Simulation summary

orthorhombic GdAu2 (Pnma) was studied in DFT (r2SCAN), where its unit-cell volume (12 atoms) equals 262.2 Å³ and its volume per atom equals 21.85 Å³. Within DFT (r2SCAN), MgNbF6 (P-1) is found to have a cell volume of 112.1 Å³ and a number of atoms in the cell of 8. Within DFT (r2SCAN), Ta4WSi3 (I4/mcm) is found to have a unit-cell volume (Z = 4) of 495.0 Å³. Within DFT (r2SCAN), tetragonal SrScZrPt2 (I-4m2) is found to have a volume of the conventional unit cell (Z = 2) of 235.5 Å³. Within DFT (r2SCAN), Mg5Se4S (Immm) is found to have a volume of the unit cell of 398.0 Å³ and a number of atoms in the cell of 20. orthorhombic Ge7Si (Pmn21) was studied in GFN1-xTB (tight binding), where its conventional cell volume equals 384.4 Å³ and its number of formula units Z equals 2. Within DFT (PBE), cubic Co7Ga6Ge2 (Fd-3m) is found to have a volume of the unit cell of 1513 Å³, a number of atoms in the cell of 120 and a volume per atom of 12.61 Å³. monoclinic LaMg3Rh (P21/m) was studied in DFT (r2SCAN), where its cell volume V (Z = 2) equals 233.3 Å³. Within hybrid DFT (HSE06), Zn2As2O7 (C2/m) is found to have a conventional cell volume of 263.8 Å³ and a number of formula units Z of 2. Within SOGGA, monoclinic KRhSeS (C2/m) is found to have a cell volume of 334.2 Å³, a number of atoms in the cell of 16 and a volume per atom of 20.88 Å³. Within r²SCAN+rVV10, monoclinic ordered Hf0.5Ti0.5Se2 (P2/m) is found to have a volume of the conventional unit cell of 142.0 Å³ and a number of atoms in the cell of 6. Within DFT (r2SCAN), orthorhombic AgScMoO5 (Cmce) is found to have a unit cell volume (Z = 8) of 1088 Å³ and a volume per atom of 17.00 Å³. Within DFT (r2SCAN), monoclinic ordered In1.5Al0.5Te3 (Pm) is found to have a cell volume V of 430.0 Å³ and a number of atoms in the cell of 10. YIr3B2 (P6/mmm) was studied in DFT (r2SCAN), where its cell volume (Z = 1) equals 80.22 Å³. tetragonal ordered Ta0.5Nb0.5C (P4/nmm) was studied in DFT (r2SCAN), where its volume of the unit cell (8 atoms) equals 89.44 Å³ and its volume per atom equals 11.18 Å³. Within r²SCAN+rVV10, rhombohedral Si2C3 (R3m) is found to have a conventional cell volume (hexagonal axes, Z = 6) of 297.8 Å³.